According to r2SCAN+rVV10, Rb3Tl4InI8 [R-3m, No. 166] has a band center ε_5s − E_VBM of occupied In states of -2.95 eV, an occupation n_5p per In atom of 0.9, an occupation n_5p per I atom of 5.4 and a band center ε_5p − E_VBM of occupied I states of -1.90 eV.
At the r2SCAN+rVV10 level, Na3Ca3GaSb4 [P6_3mc, No. 186] shows a band center ε_5p − E_VBM of occupied Sb states of -1.91 eV.
According to r2SCAN+rVV10, CsLiLa2Se4 [Cmcm, No. 63] has a band center ε_4p − E_VBM of occupied Se states of -1.24 eV.
According to r2SCAN+rVV10, K2BaThS4 [P2/m, No. 10] has a band center ε_5f − E_VBM of occupied Th states of -0.81 eV, an occupation n_3p per S atom of 5.0 and a band center ε_3p − E_VBM of occupied S states of -1.13 eV.